Calculated properties

eta-carbide Ni2Mo4C; r2SCAN meta-GGA; superconducting energy gap: 0.56 meV; relative width of the superconducting gap distribution: 40 %; London penetration length: 68 nm; coherence length in the superconducting state: 76 nm; γ (with electron-phonon mass enhancement): 16 mJ/(K² mol of formula units); electronic density of states N(EF) for both spin directions: 0.62 per eV per atom
Ir3LaB2 (space group P6/mmm); r2SCAN meta-GGA; superconducting energy gap: 0.64 meV; relative width of the superconducting gap distribution: 100 %; London penetration length: 68 nm; coherence length in the superconducting state: 92 nm; γ (with electron-phonon mass enhancement): 8.0 mJ/(K² mol of formula units); electronic density of states N(EF) for both spin directions: 0.30 per eV per atom
La3In4Ge (space group I4/mcm); r2SCAN meta-GGA; superconducting energy gap: 0.42 meV; relative width of the superconducting gap distribution: 56 %; London penetration length: 120 nm; coherence length in the superconducting state: 80 nm; γ (with electron-phonon mass enhancement): 24 mJ/(K² mol of formula units); electronic density of states N(EF) for both spin directions: 0.73 per eV per atom
WN (space group Pm-3m); PBEsol + SOC; superconducting energy gap: 0.33 meV; relative width of the superconducting gap distribution: 74 %; London penetration length: 44 nm; coherence length in the superconducting state: 270 nm; γ (with electron-phonon mass enhancement): 2.3 mJ/(K² mol of formula units); electronic density of states N(EF) for both spin directions: 0.32 per eV per atom
Bi2Ni (space group C2/m); PBEsol + SOC; superconducting energy gap: 0.096 meV; London penetration length: 68 nm; coherence length in the superconducting state: 700 nm; γ (with electron-phonon mass enhancement): 5.1 mJ/(K² mol of formula units); electronic density of states N(EF) for both spin directions: 0.48 per eV per atom; ωp: 3.5 eV
Ta2Te (space group P4/nmm); r2SCAN meta-GGA; superconducting energy gap: 2.0 meV; relative width of the superconducting gap distribution: 42 %; London penetration length: 130 nm; coherence length in the superconducting state: 9.1 nm; γ (with electron-phonon mass enhancement): 16 mJ/(K² mol of formula units); electronic density of states N(EF) for both spin directions: 0.99 per eV per atom